## Cd replacing Ga or In at the interface of In0.5Ga0.5As grown on InP(001), 1.43 x 10^14 cm^-2
r2SCAN meta-GGA results
ΔE (substituting for In in bulk InP, relative to the main interface site): 0.22 eV
energy at the In site in the seventh atomic layer of InP relative to the main interface site: 0.21 eV
solute energy measured from the principal interface site (substitutional for In, third InP atomic plane): 0.12 eV
ΔE vs. main interface site (In site, InP atomic layer 1): 0.03 eV
energy at the In site in the second atomic layer of In0.5Ga0.5As relative to the main interface site: 0.05 eV
energy at the Ga site in the second atomic layer of In0.5Ga0.5As relative to the main interface site: 0.00 eV